YB12(111) [Fm-3m] contact to Al4C3(0001) [R-3m] / r²SCAN+rVV10 with HSE06 band edges (remark: this method failed a lab check: a barrier's change between two metals on one substrate) / Ec − EF at the interface: 1.05 eV / EF − Ev at the interface: 1.10 eV
NaCa2PuF8 [I4/mmm] / r²SCAN+U / μ_Pu: 4.45 μB
LiTa3O8 [C2/c], interstitial O / HSE06 / (3+/2+) thermodynamic transition level above the valence band edge: 0.57 eV / (3+/2+) thermodynamic transition level below the conduction band edge: 4.37 eV / (2+/1+) thermodynamic transition level above the valence band edge: 1.38 eV / (2+/1+) thermodynamic transition level below the conduction band edge: 3.56 eV / (1+/0) thermodynamic transition level above the valence band edge: 1.86 eV / (1+/0) thermodynamic transition level below the conduction band edge: 3.08 eV
Rb2La2US6 [C2/m] / r²SCAN+rVV10 shifted to the HSE06 gap / calculated offset of the absorption onset above the band gap: 0.74 eV / energy at which direct absorption first reaches 10 per micrometre: 4.49 eV / α_dir(589 nm): 0.00 per μm / theoretical maximum power conversion efficiency of a 0.5 μm thick solar cell from direct absorption: 2.8 %
Sc4RuRh2Sn [R-3m], neutral Sn-on-Sc antisite (14-fold site), 32-atom cell / PBEsol / mean density of states in a window of roughly ±0.4 eV centred on EF: 0.488 states/eV per atom
K4PaPu3O12 [I4/mmm] / r²SCAN / effective density of states in the valence band at 300 K: 2.5e+21 cm⁻³ / spacing between the uppermost valence band and the next one of like spin: 0.00 eV / E_VBM − E_VBM(opposite spin): 0.03 eV
Ba2VO3F [Pmmn] / r²SCAN+U / average phonon frequency of the Ba atoms: 111 cm^-1 / average phonon frequency of the V atoms: 294 cm^-1 / average phonon frequency of the O atoms: 370 cm^-1 / average phonon frequency of the F atoms: 177 cm^-1
6H perovskite NaBa3Os2O9 / r²SCAN / net magnetic moment μ: 0.20 μ_B/atom